PBEsol run on scandium aluminum nitride (ScAlN₂) [P3̄m1] finished: lowest optical phonon at the zone centre (negative if imaginary) = 125.2 cm⁻¹, mean linear thermal expansion coefficient at 300 K = 8.220 10⁻⁶/K, mean Grüneisen parameter at 300 K = 1.860, heat capacity at constant pressure at 300 K = 73.12 J/(mol K), entropy at 298.15 K = 57.36 J/(mol K)
PBEsol run on indium gallium aluminum arsenide (In₃GaAl₂As₆) [Pmm2] finished: lowest optical phonon at the zone centre (negative if imaginary) = 44.30 cm⁻¹, mean linear thermal expansion coefficient at 300 K = 4.527 10⁻⁶/K, mean Grüneisen parameter at 300 K = 0.564, heat capacity at constant pressure at 300 K = 278.8 J/(mol K), entropy at 298.15 K = 416.3 J/(mol K)
PET-OMAD-S (machine-learned potential) run on indium gallium aluminum antimonide (InGa₂AlSb₄) [I4̄] finished: lowest optical phonon at the zone centre (negative if imaginary) = 48.40 cm⁻¹, mean linear thermal expansion coefficient at 300 K = 6.631 10⁻⁶/K, mean Grüneisen parameter at 300 K = 0.718, heat capacity at constant pressure at 300 K = 190.24 J/(mol K), entropy at 298.15 K = 312.16 J/(mol K)
PBEsol run on Ba₂AsCl [R3̄m] finished: lowest optical phonon at the zone centre (negative if imaginary) = 74.02 cm⁻¹, mean linear thermal expansion coefficient at 300 K = 22.15 10⁻⁶/K, mean Grüneisen parameter at 300 K = 1.572, heat capacity at constant pressure at 300 K = 100.92 J/(mol K), entropy at 298.15 K = 184.04 J/(mol K)
PET-OMAD-S (machine-learned potential) run on antiperovskite Mg₃NBi finished: lowest optical phonon at the zone centre (negative if imaginary) = 137.9 cm⁻¹, mean linear thermal expansion coefficient at 300 K = 14.49 10⁻⁶/K, mean Grüneisen parameter at 300 K = 1.521, heat capacity at constant pressure at 300 K = 112.65 J/(mol K), entropy at 298.15 K = 137.60 J/(mol K)
PBEsol run on TaNbN [P4/nmm] finished: lowest optical phonon at the zone centre (negative if imaginary) = 100.0 cm⁻¹, mean linear thermal expansion coefficient at 300 K = 6.518 10⁻⁶/K, mean Grüneisen parameter at 300 K = 1.964, heat capacity at constant pressure at 300 K = 64.41 J/(mol K), entropy at 298.15 K = 75.54 J/(mol K)
PBEsol run on pseudocubic Si3P4 [P-43m] finished: lowest optical phonon at the zone centre (negative if imaginary) = 142.6 cm⁻¹, mean linear thermal expansion coefficient at 300 K = 3.950 10⁻⁶/K, mean Grüneisen parameter at 300 K = 0.472, heat capacity at constant pressure at 300 K = 143.78 J/(mol K), entropy at 298.15 K = 147.77 J/(mol K)
r2SCAN run on half-Heusler TiPdSn finished: lowest optical phonon at the zone centre (negative if imaginary) = 191.2 cm⁻¹, mean linear thermal expansion coefficient at 300 K = 8.196 10⁻⁶/K, mean Grüneisen parameter at 300 K = 1.635, heat capacity at constant pressure at 300 K = 71.22 J/(mol K), entropy at 298.15 K = 97.35 J/(mol K)
PET-OMAD-S (machine-learned potential) run on MgY₂Al intermetallic [Fm3̄m] finished: lowest optical phonon at the zone centre (negative if imaginary) = 151.6 cm⁻¹, mean linear thermal expansion coefficient at 300 K = 13.84 10⁻⁶/K, mean Grüneisen parameter at 300 K = 1.307, heat capacity at constant pressure at 300 K = 95.68 J/(mol K), entropy at 298.15 K = 137.04 J/(mol K)
r2SCAN run on Pd₂AuAl intermetallic [P4/mmm] finished: lowest optical phonon at the zone centre (negative if imaginary) = 85.08 cm⁻¹, mean linear thermal expansion coefficient at 300 K = 12.41 10⁻⁶/K, mean Grüneisen parameter at 300 K = 2.390, heat capacity at constant pressure at 300 K = 97.36 J/(mol K), entropy at 298.15 K = 144.84 J/(mol K)
PBEsol run on LiPtIn₂ intermetallic [Fm3̄m] finished: lowest optical phonon at the zone centre (negative if imaginary) = 113.0 cm⁻¹, mean linear thermal expansion coefficient at 300 K = 16.20 10⁻⁶/K, mean Grüneisen parameter at 300 K = 2.124, heat capacity at constant pressure at 300 K = 97.48 J/(mol K), entropy at 298.15 K = 154.08 J/(mol K)
r2SCAN run on delta′-NbN [P63/mmc], at 5 GPa finished: lowest optical phonon at the zone centre (negative if imaginary) = 179.7 cm⁻¹, mean linear thermal expansion coefficient at 300 K = 4.390 10⁻⁶/K, thermal expansion coefficient across the c axis at 300 K = 5.552 10⁻⁶/K, thermal expansion coefficient along the c axis at 300 K = 2.066 10⁻⁶/K, mean Grüneisen parameter at 300 K = 1.618, heat capacity at constant pressure at 300 K = 36.84 J/(mol K); vs measured: NbN (fcc, Fm-3m) at ambient pressure: linear thermal expansion coefficient = 10.1 10⁻⁶/K; NbN (phase not stated) at ambient pressure: linear thermal expansion coefficient = 10.1 10⁻⁶/K (293 to 543 K), heat capacity = 38.99 J/(mol K) (298.15 K)
LDA run on ruthenium palladium phosphide (RuPdP) [F4̄3m] finished: lowest optical phonon at the zone centre (negative if imaginary) = 244.7 cm⁻¹, mean linear thermal expansion coefficient at 300 K = 7.154 10⁻⁶/K, mean Grüneisen parameter at 300 K = 1.998, heat capacity at constant pressure at 300 K = 68.40 J/(mol K), entropy at 298.15 K = 78.69 J/(mol K)
r2SCAN run on Ca₂MgSbAs [Cmc2₁] finished: lowest optical phonon at the zone centre (negative if imaginary) = 73.60 cm⁻¹, mean linear thermal expansion coefficient at 300 K = 16.01 10⁻⁶/K, mean Grüneisen parameter at 300 K = 1.383, heat capacity at constant pressure at 300 K = 120.40 J/(mol K), entropy at 298.15 K = 176.75 J/(mol K)
PET-OMAD-S (machine-learned potential) run on silver indium telluride (AgInTe2) [R3̄m] finished: lowest optical phonon at the zone centre (negative if imaginary) = 54.89 cm⁻¹, mean linear thermal expansion coefficient at 300 K = 21.18 10⁻⁶/K, mean Grüneisen parameter at 300 K = 2.247, heat capacity at constant pressure at 300 K = 102.56 J/(mol K), entropy at 298.15 K = 201.04 J/(mol K); vs measured: AgInTe2 (I-42d): linear thermal expansion coefficient = 5.5 10⁻⁶/K
PET-OMAD-S (machine-learned potential) run on Ga₄N₃P [Cm] finished: lowest optical phonon at the zone centre (negative if imaginary) = 95.71 cm⁻¹, mean linear thermal expansion coefficient at 300 K = 4.538 10⁻⁶/K, mean Grüneisen parameter at 300 K = 0.773, heat capacity at constant pressure at 300 K = 156.56 J/(mol K), entropy at 298.15 K = 162.16 J/(mol K)
PET-OMAD-S (machine-learned potential) run on indium gallium aluminum phosphide (InGaAl₂P₄) [P4̄m2] finished: lowest optical phonon at the zone centre (negative if imaginary) = 64.35 cm⁻¹, mean linear thermal expansion coefficient at 300 K = 3.780 10⁻⁶/K, mean Grüneisen parameter at 300 K = 0.522, heat capacity at constant pressure at 300 K = 172.72 J/(mol K), entropy at 298.15 K = 206.24 J/(mol K)
PET-OMAD-S (machine-learned potential) run on beryllium cadmium tin phosphide (BeCdSn₂P₄) [I4̄] finished: lowest optical phonon at the zone centre (negative if imaginary) = 74.10 cm⁻¹, mean linear thermal expansion coefficient at 300 K = 4.372 10⁻⁶/K, mean Grüneisen parameter at 300 K = 0.555, heat capacity at constant pressure at 300 K = 173.76 J/(mol K), entropy at 298.15 K = 226.24 J/(mol K)
r2SCAN run on RhNiSi4 [R-3m] finished: lowest optical phonon at the zone centre (negative if imaginary) = 86.76 cm⁻¹, mean linear thermal expansion coefficient at 300 K = 8.412 10⁻⁶/K, mean Grüneisen parameter at 300 K = 1.676, heat capacity at constant pressure at 300 K = 131.88 J/(mol K), entropy at 298.15 K = 142.14 J/(mol K)
PET-OMAD-S (machine-learned potential) run on Ga₃PAsSb [Cm] finished: lowest optical phonon at the zone centre (negative if imaginary) = 65.31 cm⁻¹, mean linear thermal expansion coefficient at 300 K = 5.758 10⁻⁶/K, mean Grüneisen parameter at 300 K = 0.654, heat capacity at constant pressure at 300 K = 138.84 J/(mol K), entropy at 298.15 K = 199.44 J/(mol K)
r2SCAN run on Ba2As [Fm-3m] finished: lowest optical phonon at the zone centre (negative if imaginary) = 77.94 cm⁻¹, mean linear thermal expansion coefficient at 300 K = 14.16 10⁻⁶/K, mean Grüneisen parameter at 300 K = 1.203, heat capacity at constant pressure at 300 K = 76.32 J/(mol K), entropy at 298.15 K = 154.68 J/(mol K)
PBEsol run on gallium aluminum arsenide (GaAl₂As₃) [C222₁] finished: lowest optical phonon at the zone centre (negative if imaginary) = 73.17 cm⁻¹, mean electronic relative permittivity = 10.74, mean linear thermal expansion coefficient at 300 K = 4.549 10⁻⁶/K, mean Grüneisen parameter at 300 K = 0.597, heat capacity at constant pressure at 300 K = 135.12 J/(mol K), entropy at 298.15 K = 176.52 J/(mol K)
PET-OMAD-S (machine-learned potential) run on Ga2BP3 [P3m1] finished: lowest optical phonon at the zone centre (negative if imaginary) = 73.38 cm⁻¹, mean linear thermal expansion coefficient at 300 K = 4.260 10⁻⁶/K, thermal expansion coefficient across the c axis at 300 K = 5.240 10⁻⁶/K, thermal expansion coefficient along the c axis at 300 K = 2.301 10⁻⁶/K, mean Grüneisen parameter at 300 K = 0.629, heat capacity at constant pressure at 300 K = 122.16 J/(mol K)
PBEsol run on AgSbO3 [C2/m] finished: lowest optical phonon at the zone centre (negative if imaginary) = 64.01 cm⁻¹, mean linear thermal expansion coefficient at 300 K = 8.442 10⁻⁶/K, mean Grüneisen parameter at 300 K = 0.896, heat capacity at constant pressure at 300 K = 98.75 J/(mol K), entropy at 298.15 K = 120.85 J/(mol K)